First-principles data

1. ZrNi$_2$Sn (P6$_3$/mmc): r²SCAN conventional cell volume (Z = 2) 126.7 Å³
2. HoMn6Ge6 (P6/mmm): r²SCAN conventional cell volume 188.5 Å³, number of atoms in the cell 13